Computed values

Task: estimate the r2SCAN result for Rh3RuLa2Ge4 (space group P-4m2).
Answer: average Bader volume per La atom 21.2 Å^3, average Bader volume per Ru atom 18.7 Å^3, average Bader volume per Rh atom 18.9 Å^3 and average Bader volume per Ge atom 17.3 Å^3

Task: estimate the SCAN result for NaLi2YP2 (space group P-3m1).
Answer: average volume per atom 17.5 A^3/atom

Q: What does r2SCAN give for NbNi6Cu (space group P-6m2)?
A: The average volume per atom is 11.4 A^3/atom.

Q: What does MACE-MPA-0 (machine-learned potential) give for HfPdAgAl (space group F-43m) (remark: without LO-TO splitting)?
A: The highest Γ-point phonon frequency is 217 cm-1.

Task: estimate the r2SCAN result for GaCr5V6 (space group Immm).
Answer: average volume per atom 12.9 A^3/atom

Task: estimate the WC result for ordered Ba2Sb0.5As0.5 (space group Cmcm) (remark: doubtful: it includes the strain energy of another functional's geometry).
Answer: excess enthalpy over a mechanical mixture of I4/mmm Ba2As and I4/mmm Ba2Sb 15.12 meV atom⁻¹

Task: estimate the r2SCAN+SOC result for HgGeS (space group P3m1) (remark: The undoped crystal's own electrons and holes change the coefficient by 10 μV/K or more up to 10¹⁸ per cm³ at 600 K and up to 10¹⁹ at 900 K, and the second set's often at heavier doping and lower temperature too. Those values hang on the gap, and on giving electrons and holes the same relaxation time. r2SCAN usually makes a gap too narrow. HSE06 gives these bands a gap of 0.94 eV).
Answer: thermopower S (undoped, a direction, 600 K) -653 μV K⁻¹, thermopower S (undoped, a direction, 900 K) -427 μV K⁻¹, undoped c-axis Seebeck coefficient at 600 K 347 μV K⁻¹ and undoped c-axis Seebeck coefficient at 900 K 239 μV K⁻¹

Q: What does r2SCAN give for ordered MgS0.25Se0.25Te0.5 (space group P3m1)?
A: The frequency of the lowest Γ-point optical mode (negative values denote imaginary frequencies) is 32.71 cm-1.

Task: estimate the r2SCAN+SOC result for WMg3O6 (space group P21/c).
Answer: hole-band spin splitting 0.00 meV, VB spin-splitting coefficient α 0.00 eV Å, conduction-band spin splitting Δ_c 0.00 meV and conduction-band spin-splitting constant α 0.00 eV Å

Task: estimate the PBEsol result for AuSr2As (space group R-3m).
Answer: elastic tensor component C44 29.28 GPa, VRH Poisson's ratio 0.280, v_L (polycrystal) 2.880 km/s, transverse wave speed c_T in a polycrystalline solid 1.591 km/s and Θ_D (elastic) 168.5 K

Q: What does r2SCAN+rVV10 with HSE06 band edges give for a VB2 (10-11) [P6/mmm] contact to Bi2GeO5 (110) [Cmc21] (remark: this method failed a lab check: a barrier's change between two metals on one substrate)?
A: The n-type SBH is 1.20 eV and the p-type SBH is 2.33 eV.

Task: estimate the HSE06+D3(BJ) result for TiHf2Se6 (space group R-3) (+1.5% biaxial strain in the (0001) plane).
Answer: average volume per atom 23.1 A^3/atom

Q: What does r2SCAN give for Al2TeO6 (space group P321)?
A: The electron effective mass in the ab plane is 0.44 m₀ and the effective mass of electrons along the crystallographic c axis is 0.59 m₀.

Task: estimate the DD-RSH-CAM result for tungsten incorporated on the tantalum sublattice in Ta3LiO8 (space group C2/c) (site 4e at 0 0.67 0.25).
Answer: E_ZPL (hole capture, initial charge 0) 4.08 eV, relaxation energy E_rel (hole capture, initial charge 0) 0.98 eV, mean phonon energy of the q → q + 1 hole-capture transition with q = 0 102 meV, lower limit of the Huang-Rhys parameter for hole capture at q = 0 9.7, classical NMP hole-capture barrier (initial charge state 0) 2.44 eV and luminescence peak if a centre of charge 0 captures a hole radiatively 3.09 eV

Task: estimate the r2SCAN+rVV10 result for Bi4NaS7 (space group P-3m1).
Answer: E_form -0.49 eV per atom

Q: What does r2SCAN give for ordered Hf0.5Ti0.5O2 (space group C2/m)?
A: The frequency of the lowest Γ-point optical mode (negative values denote imaginary frequencies) is 48.62 cm-1.

Task: estimate the r2SCAN result for a neutral vanadium monovacancy (site 3 of 4) in RhV15 (space group Pm-3m) (32-atom cell).
Answer: electronic density of states near the Fermi level (within about 0.4 eV) 1.290 states/eV per atom

Task: estimate the G₀W₀@r2SCAN (with r2SCAN's spin-orbit coupling added) result for HfMgN2 (space group I41/amd).
Answer: calculated direct bandgap E_g,dir (G0W0 with SOC) 1.88 eV and calculated G0W0+SOC direct–fundamental gap difference 0.00 eV

Q: What does r2SCAN with HSE06 band edges give for a rubidium monovacancy in Pb3Li14Rb2O14 (space group Immm) (in the growth that favours it most) (remark: further charges may be stable)?
A: The defect formation enthalpy with the Fermi energy at midgap is 0.80 eV.

Q: What does HSE06+SOC give for holes in CaRu2As2 (space group I4/mmm)?
A: The thermoelectric power (TEP) at 600 K with doping of 1e+18 per cubic centimetre is -2 μV K⁻¹, the thermoelectric power (TEP) at 600 K with doping of 1e+19 per cubic centimetre is -2 μV K⁻¹, the thermoelectric power (TEP) at 600 K with doping of 1e+20 per cubic centimetre is -2 μV K⁻¹ and the thermoelectric power (TEP) at 600 K with doping of 1e+21 per cubic centimetre is -2 μV K⁻¹.

Task: estimate the r2SCAN result for perovskite RuYO3.
Answer: magnetization M 0.00 μ_B/atom

Task: estimate the AM05 result for TaNiAs (space group P63/mmc).
Answer: E_form -0.33 eV per atom

Q: What does r2SCAN give for ordered Ta0.75Nb0.25Zn2 (space group P3m1)?
A: The lightness in the CIE L*a*b* color space is 77, the color coordinate a* is 4, the CIELAB b* (+ yellow, − blue) is 4 and the chroma (C*_ab) is 6.

Task: estimate the PBEsol result for Co4MnNb (space group F-43m).
Answer: minority-spin electron-phonon coupling constant λ 0.68 and minority-spin transport electron-phonon coupling constant 0.70